Simulation summary

At the r²SCAN level, YZr2Zn9 (No. 166) shows a zz component of the Y electric-field-gradient tensor in its principal axis system of -1.01 ×10²¹ V/m², an electric field gradient asymmetry η at the yttrium nucleus of 0.00, a zz component of the Zr electric-field-gradient tensor in its principal axis system of 1.79 ×10²¹ V/m², an electric field gradient asymmetry η at the zirconium nucleus of 0.00, a Zr NQCC (absolute value) of 7.61 MHz and a position of the highest-frequency peak in the zirconium NQR spectrum of 2.28 MHz.
At the r²SCAN level, Li2SrGeO4 (lithium strontium germanate) (No. 152) shows a zz component of the Li electric-field-gradient tensor in its principal axis system of -0.141 ×10²¹ V/m², an electric field gradient asymmetry η at the lithium nucleus of 0.48, a Li NQCC (absolute value) of 0.136 MHz, a position of the highest-frequency peak in the lithium NQR spectrum of 0.071 MHz, a zz component of the Sr electric-field-gradient tensor in its principal axis system of 6.23 ×10²¹ V/m² and an electric field gradient asymmetry η at the strontium nucleus of 0.96.
At the r²SCAN level, Zr7Rh2Pt2 (No. 44) shows a zz component of the Rh electric-field-gradient tensor in its principal axis system of 13.0 ×10²¹ V/m² and an electric field gradient asymmetry η at the rhodium nucleus of 0.60.
According to r²SCAN+rVV10, SrMgSnCl6 (No. 102) has a zz component of the Sr electric-field-gradient tensor in its principal axis system of 2.03 ×10²¹ V/m², an electric field gradient asymmetry η at the strontium nucleus of 0.60, a Sr NQCC (absolute value) of 15.0 MHz, a position of the highest-frequency peak in the strontium NQR spectrum of 2.42 MHz, a zz component of the Mg electric-field-gradient tensor in its principal axis system of -0.29 ×10²¹ V/m² and an electric field gradient asymmetry η at the magnesium nucleus of 0.63.
According to r²SCAN+rVV10, Hg2P2Se6 (No. 15) has a zz component of the P electric-field-gradient tensor in its principal axis system of -0.85 ×10²¹ V/m² and an electric field gradient asymmetry η at the phosphorus nucleus of 0.62.
According to r²SCAN+rVV10, KRh2Se4 (No. 10) has a zz component of the K electric-field-gradient tensor in its principal axis system of -1.91 ×10²¹ V/m², an electric field gradient asymmetry η at the potassium nucleus of 0.53, a K NQCC (absolute value) of 2.79 MHz and a position of the highest-frequency peak in the potassium NQR spectrum of 1.46 MHz.
According to r²SCAN, Ni2IrInB (No. 123) has a zz component of the Ni electric-field-gradient tensor in its principal axis system of -2.61 ×10²¹ V/m², an electric field gradient asymmetry η at the nickel nucleus of 0.36, a Ni NQCC (absolute value) of 10.2 MHz, a position of the highest-frequency peak in the nickel NQR spectrum of 5.21 MHz, a zz component of the In electric-field-gradient tensor in its principal axis system of 8.75 ×10²¹ V/m² and an electric field gradient asymmetry η at the indium nucleus of 0.00.
According to r²SCAN+rVV10, Ti2PS10 (No. 18) has a zz component of the P electric-field-gradient tensor in its principal axis system of -3.00 ×10²¹ V/m² and an electric field gradient asymmetry η at the phosphorus nucleus of 0.90.
According to r²SCAN, NiRh5Ir6 (No. 71) has a zz component of the Ni electric-field-gradient tensor in its principal axis system of 0.80 ×10²¹ V/m², an electric field gradient asymmetry η at the nickel nucleus of 0.17, a Ni NQCC (absolute value) of 3.13 MHz and a position of the highest-frequency peak in the nickel NQR spectrum of 1.57 MHz.
At the r²SCAN+rVV10 level, Ba2MgHfSe5 (No. 36) shows a zz component of the Mg electric-field-gradient tensor in its principal axis system of 2.11 ×10²¹ V/m², an electric field gradient asymmetry η at the magnesium nucleus of 0.51, a Mg NQCC (absolute value) of 10.2 MHz, a position of the highest-frequency peak in the magnesium NQR spectrum of 2.91 MHz, a zz component of the Hf electric-field-gradient tensor in its principal axis system of -18.4 ×10²¹ V/m² and an electric field gradient asymmetry η at the hafnium nucleus of 0.45.
At the r²SCAN level, Au5Ga2Bi2 (P-1) shows a zz component of the Ga electric-field-gradient tensor in its principal axis system of 8.35 ×10²¹ V/m², an electric field gradient asymmetry η at the gallium nucleus of 0.40, a Ga NQCC (absolute value) of 34.5 MHz, a position of the highest-frequency peak in the gallium NQR spectrum of 17.7 MHz, a zz component of the Bi electric-field-gradient tensor in its principal axis system of 22.2 ×10²¹ V/m² and an electric field gradient asymmetry η at the bismuth nucleus of 0.34.
According to r²SCAN+rVV10, CsTlPbBi2 (No. 119) has a zz component of the Cs electric-field-gradient tensor in its principal axis system of 3.88 ×10²¹ V/m², an electric field gradient asymmetry η at the cesium nucleus of 0.00, a Cs NQCC (absolute value) of 0.322 MHz, a position of the highest-frequency peak in the cesium NQR spectrum of 0.069 MHz, a zz component of the Tl electric-field-gradient tensor in its principal axis system of -1.96 ×10²¹ V/m² and an electric field gradient asymmetry η at the thallium nucleus of 0.00.
At the r²SCAN+rVV10 level, C8H6O3W (No. 14) shows a zz component of the W electric-field-gradient tensor in its principal axis system of 8.14 ×10²¹ V/m² and an electric field gradient asymmetry η at the tungsten nucleus of 0.46.
According to r²SCAN, ZrTiN2 (P4/mmm) has a zz component of the Zr electric-field-gradient tensor in its principal axis system of -0.59 ×10²¹ V/m², an electric field gradient asymmetry η at the zirconium nucleus of 0.00, a Zr NQCC (absolute value) of 2.51 MHz, a position of the highest-frequency peak in the zirconium NQR spectrum of 0.754 MHz, a zz component of the Ti electric-field-gradient tensor in its principal axis system of -0.65 ×10²¹ V/m² and an electric field gradient asymmetry η at the titanium nucleus of 0.00.
At the r²SCAN level, CaLa2PtAl3Ge2 (No. 38) shows a zz component of the Ca electric-field-gradient tensor in its principal axis system of 0.82 ×10²¹ V/m², an electric field gradient asymmetry η at the calcium nucleus of 0.65, a Ca NQCC (absolute value) of 0.811 MHz, a position of the highest-frequency peak in the calcium NQR spectrum of 0.166 MHz, a zz component of the La electric-field-gradient tensor in its principal axis system of -3.17 ×10²¹ V/m² and an electric field gradient asymmetry η at the lanthanum nucleus of 0.88.
According to r²SCAN, double perovskite Rb2NaInF6 has a zz component of the Rb electric-field-gradient tensor in its principal axis system of 0.00 ×10²¹ V/m², a zz component of the Na electric-field-gradient tensor in its principal axis system of 0.00 ×10²¹ V/m², a zz component of the In electric-field-gradient tensor in its principal axis system of 0.00 ×10²¹ V/m², a zz component of the F electric-field-gradient tensor in its principal axis system of 6.94 ×10²¹ V/m² and an electric field gradient asymmetry η at the fluorine nucleus of 0.00.